First-principles data

1. CsTbGeBr6 (P312): r2SCAN+rVV10 (remark: 4f levels left out) formation energy relative to the convex hull 50 meV/atom, mass density 3.92 g cm⁻³
2. Sr2Cu2FeAlO7 (Ima2): r2SCAN+U formation energy relative to the convex hull 81 meV/atom, mass density 5.13 g cm⁻³
3. Li3Sr2YbBiSb2 (Amm2): r2SCAN+rVV10 formation energy relative to the convex hull 27 meV/atom, cohesive energy (E_coh) 3.17 eV per atom, mass density 5.60 g cm⁻³, E_form (SOC) -1.027 eV per atom
4. MgFe4(PO4)4 (P-1): r2SCAN+U formation energy relative to the convex hull 85 meV/atom, mass density 3.08 g cm⁻³
5. moganite-type AlPO4 (P2/c): DFT (r2SCAN) formation energy relative to the convex hull 0.0 meV/atom, cohesive energy (E_coh) 5.91 eV per atom, mass density 2.62 g cm⁻³ [experimental value: AlPO4 (berlinite, P3121): density = 2.62 g/cm³ (calculated from X-ray cell)]
6. Cs2CuAuI6 (I4/mmm): r2SCAN+rVV10 formation energy relative to the convex hull 0.0 meV/atom, cohesive energy (E_coh) 2.65 eV per atom, mass density 5.48 g cm⁻³, E_form (SOC) -0.818 eV per atom
7. RbK2MnBr6 (P2_1/c): r2SCAN+U+rVV10 formation energy relative to the convex hull 70 meV/atom, mass density 3.50 g cm⁻³
8. RbKLi2Se2 (P4mm): r2SCAN+rVV10 formation energy relative to the convex hull 5 meV/atom, cohesive energy (E_coh) 3.13 eV per atom, mass density 3.27 g cm⁻³
9. (NH4)2Cu3(PO3F)4 (P21/c): r2SCAN+rVV10 formation energy relative to the convex hull 0.0 meV/atom, cohesive energy (E_coh) 4.46 eV per atom, mass density 3.12 g cm⁻³
10. Cu2O(SeO4) (C2/c): DFT (r2SCAN) formation energy relative to the convex hull 72 meV/atom, cohesive energy (E_coh) 3.71 eV per atom, mass density 5.02 g cm⁻³
11. CeCrTiO6 (P42nm): r2SCAN+U formation energy relative to the convex hull 182 meV/atom, mass density 5.31 g cm⁻³
12. Fr2RbCmCl6 (Fm-3m): r2SCAN+rVV10 formation energy relative to the convex hull 35 meV/atom, mass density 4.37 g cm⁻³, total magnetization 7 μB per formula unit, E_form (SOC) -2.423 eV per atom
13. C11H12ClFN2O2 (P-1): r2SCAN+rVV10 formation energy relative to the convex hull 235 meV/atom, cohesive energy (E_coh) 4.82 eV per atom, mass density 1.59 g cm⁻³
14. RbNaHfCl6 (P-31c): r2SCAN+rVV10 formation energy relative to the convex hull 38 meV/atom, cohesive energy (E_coh) 4.08 eV per atom, mass density 2.98 g cm⁻³, E_form (SOC) -2.239 eV per atom
15. C4H5ClN2O4 (P21/c): r2SCAN+rVV10 formation energy relative to the convex hull 763 meV/atom, cohesive energy (E_coh) 4.12 eV per atom, mass density 1.91 g cm⁻³
16. C12H16N2O3 (P-1): r2SCAN+rVV10 formation energy relative to the convex hull 212 meV/atom, cohesive energy (E_coh) 4.70 eV per atom, mass density 1.39 g cm⁻³
17. K3NpCl6 (P2_1/c): r2SCAN+rVV10 formation energy relative to the convex hull 44 meV/atom, cohesive energy (E_coh) 3.93 eV per atom, mass density 3.03 g cm⁻³, E_form (SOC) -2.351 eV per atom
18. FrAuPaTe3 (Cmcm): r2SCAN+rVV10 formation energy relative to the convex hull 0.0 meV/atom, mass density 7.86 g cm⁻³, E_form (SOC) -0.966 eV per atom
19. BeBr2 (Ibam): r2SCAN+rVV10 formation energy relative to the convex hull 0.0 meV/atom, cohesive energy (E_coh) 3.42 eV per atom, mass density 3.57 g cm⁻³ [experimental value: cohesive energy = 3.13 eV per atom (heats of formation), density = 3.465 g/cm³ (orthorhombic, 298 K)]
20. Sr3CePu2N6 (C2/m): DFT (r2SCAN) formation energy relative to the convex hull 9 meV/atom, cohesive energy (E_coh) 5.06 eV per atom, mass density 8.06 g cm⁻³, E_form (SOC) -1.372 eV per atom
21. PbMn3Br8 (R-3m): r2SCAN+U+rVV10 formation energy relative to the convex hull 38 meV/atom, mass density 4.79 g cm⁻³, E_form (SOC) -1.144 eV per atom
22. Sr2CuF6 (Pba2): r2SCAN+U formation energy relative to the convex hull 36 meV/atom, mass density 4.35 g cm⁻³ [experimental value: Sr2CuF6 (P-4b2): density = 4.29 g/cm³ (powder, direct density measurement)]
23. Rb3InS3 (C2/m): r2SCAN+rVV10 formation energy relative to the convex hull 0.0 meV/atom, cohesive energy (E_coh) 3.33 eV per atom, mass density 3.34 g cm⁻³
24. Na4AgAt5 (R-3m): r2SCAN+rVV10 formation energy relative to the convex hull 17 meV/atom, mass density 6.02 g cm⁻³, E_form (SOC) -0.914 eV per atom
25. LaInSe2 (Amm2): r2SCAN+rVV10 formation energy relative to the convex hull 22 meV/atom, cohesive energy (E_coh) 4.68 eV per atom, mass density 6.53 g cm⁻³
26. Cs7Ca4(N3)15 (P-1): DFT (r2SCAN) formation energy relative to the convex hull 39 meV/atom, cohesive energy (E_coh) 4.28 eV per atom, mass density 2.84 g cm⁻³
27. Ca3MgI2Br6 (C2/m): r2SCAN+rVV10 formation energy relative to the convex hull 44 meV/atom, cohesive energy (E_coh) 3.68 eV per atom, mass density 3.70 g cm⁻³, E_form (SOC) -1.987 eV per atom
28. PtP2 (Pnnm): DFT (r2SCAN) formation energy relative to the convex hull 40 meV/atom, cohesive energy (E_coh) 4.90 eV per atom, mass density 8.86 g cm⁻³, E_form (SOC) -0.755 eV per atom [experimental value: PtP2 (Pa-3): density = 9.238 g/cm³ (300 K)]
29. C30H14F10 (P-1): r2SCAN+rVV10 formation energy relative to the convex hull 321 meV/atom, cohesive energy (E_coh) 5.38 eV per atom, mass density 1.73 g cm⁻³
30. Mn2OF3 (Pnma): r2SCAN+U formation energy relative to the convex hull 57 meV/atom, mass density 3.86 g cm⁻³
31. Tl2TaCl4F2 (C2/m): r2SCAN+rVV10 formation energy relative to the convex hull 21 meV/atom, cohesive energy (E_coh) 4.17 eV per atom, mass density 5.92 g cm⁻³, E_form (SOC) -1.899 eV per atom
32. Ag4Mo5O17 (P-1): DFT (r2SCAN) formation energy relative to the convex hull 0.0 meV/atom, cohesive energy (E_coh) 5.06 eV per atom, mass density 5.45 g cm⁻³